Calculated properties

barium calcium vanadium oxide (BaCaV2O7) (No. 62) | DFT (r2SCAN) | hole Frohlich coupling: 9.11 | mean longitudinal polar phonon: 36 meV
kolbeckite (ScPO4·2H2O) | DFT (r2SCAN) | hole Frohlich coupling: 6.97 | mean longitudinal polar phonon: 80 meV